Computed values

We ran r2SCAN+rVV10 on K₂Pu₂VS₆ (space group C2/m, monoclinic) and found that its bare plasma frequency ωpl is 0.24 eV, its Fermi-surface rms average of vF is 0.59 ×10⁵ m/s, its product of resistivity and mean free path is 606 ×10⁻¹⁶ Ω m², its lowest plasma frequency ωp is 0.06 eV, its ωp,max is 0.39 eV and its product of resistivity and electron mean free path along the most favourable axis is 239 ×10⁻¹⁶ Ω m².
When AgCrTiS₄ (space group P1, triclinic) is calculated with r2SCAN meta-GGA, the energy above the ground-state hull is 18 meV atom⁻¹, the cohesive energy is 4.31 eV per atom and the mass density is 4.07 g/cm^3.